We ran rev-vdW-DF2 on YZrPSe (R3m) and found that its cell volume (hexagonal axes, 12 atoms) is 255.5 Å³.
When BaPtSb (P-6m2) is calculated with DFT (r2SCAN), the volume of the conventional unit cell (Z = 1) is 89.50 Å³.
We ran MACE-MPA-0 (machine-learned potential) on In2GaAlAs4 (Pm) and found that its cell volume is 213.1 Å³ and its number of atoms in the cell is 8.
We ran hybrid DFT (HSE06) on TlAgTe2 (I-42d) and found that its volume of the unit cell is 563.7 Å³, its number of atoms in the cell is 16 and its volume per atom is 35.23 Å³.
We ran DFT (PBEsol) on HfWO5 (Pmc2_1) and found that its cell volume (14 atoms) is 239.4 Å³ and its volume per atom is 17.10 Å³.
When CuAl2-type In2Cu (I4/mcm) is calculated with DFT (r2SCAN), the unit cell volume (12 atoms) is 234.4 Å³.
We ran rigid-ion Morse (force field) on Al2GeSiO7 (Cm) and found that its cell volume V (22 atoms) is 226.4 Å³.
We ran hybrid DFT (HSE06) on LiCr2Mo3O12 (P-1) and found that its cell volume V is 520.2 Å³, its number of atoms in the cell is 36 and its volume per atom is 14.45 Å³.
We ran MACE-MPA-0 (machine-learned potential) on Zn4Ge2SnSiN8 (P1) and found that its cell volume (16 atoms) is 192.6 Å³.
We ran hybrid DFT (HSE06) on Co2RhNi3Zn6 (Immm) and found that its cell volume V (24 atoms) is 287.5 Å³ and its volume per atom is 11.98 Å³.
We ran DFT-LDA on TlHSe (P-1) (remark: doubtful: it relaxed to a cell whose proportions differ from the given one's by over 8%) and found that its unit cell volume is 139.7 Å³, its number of atoms in the cell is 6 and its volume per atom is 23.28 Å³.
When HfSi2 (Fm-3m) is calculated with DFT (PBEsol), the unit-cell volume (Z = 4) is 236.9 Å³ and the volume per atom is 19.74 Å³.
We ran DFT (PBEsol) on CaMg2AsBi (P3m1) and found that its unit-cell volume is 130.6 Å³ and its number of atoms in the cell is 5.
We ran LDA+U on TiSnSi2O8 (Pmmm) and found that its conventional cell volume is 115.0 Å³ and its number of formula units Z is 1.
We ran DFT (r2SCAN) on L10 PdPt (P4/mmm) and found that its unit cell volume is 30.16 Å³, its number of formula units Z is 1 and its volume per atom is 15.08 Å³.
When Ta2VN3 (P-62m) is calculated with DFT (r2SCAN), the volume of the unit cell (Z = 1) is 64.81 Å³.
We ran DFT (r2SCAN) on Sc4NbCo5 (P4/mmm) and found that its unit-cell volume (Z = 1) is 153.5 Å³.
We ran PET-OMat-S (machine-learned potential) on ZnSiN2 (R3m) and found that its volume of the unit cell (hexagonal axes, Z = 3) is 129.1 Å³.
We ran DFT (PBE) on Na2HgO2 (I4/mmm) and found that its cell volume V (Z = 2) is 162.3 Å³.
When CrTc4Si3 (I4/mcm) is calculated with DFT (r2SCAN), the unit cell volume is 418.6 Å³ and the number of formula units Z is 4.
When CsAlTe2 (C2/c) is calculated with r²SCAN+rVV10, the conventional cell volume (16 atoms) is 642.6 Å³.
We ran DFT (PBE) on Ni2CuSn (Ama2) and found that its cell volume is 217.6 Å³ and its number of atoms in the cell is 16.
We ran DFT (PBEsol) on TiSi (P4/mmm) and found that its unit cell volume is 28.11 Å³ and its number of formula units Z is 1.
We ran r²SCAN+rVV10 on ZrWO5 (P2_1/c) and found that its volume of the conventional unit cell is 339.1 Å³ and its number of atoms in the cell is 28.